Computed values

At the r2SCAN meta-GGA level, Ca₆Ga₂Al (space group Immm, No. 71) shows a μ0M of 0.016 T and a spin polarization of the density of states at the Fermi level of 28 %. According to r2SCAN meta-GGA, Ba₈Mg₂In (space group Immm, No. 71) has a μ0M of 0.075 T and a spin polarization of the density of states at the Fermi level of 4 %. At the r2SCAN meta-GGA level, Sc₃AuN (space group Pm-3m, No. 221) shows a μ0M of 0.10 T and a spin polarization of the density of states at the Fermi level of -68 %. At the r2SCAN meta-GGA level, YSc₂MgN (space group P4/mmm, No. 123) shows a μ0M of 0.038 T and a spin polarization of the density of states at the Fermi level of -39 %.